trigonal Bi₂Mg₈Te₅ (P3m1, No. 156) was studied in r²SCAN+rVV10, where its volume of the unit cell (Z = 1) equals 477.3 Å³.
Within HSE06, tetragonal K₂MgSiS₄ (I-42m, No. 121) is found to have a volume of the unit cell (16 atoms) of 381.4 Å³ and a volume per atom of 23.84 Å³.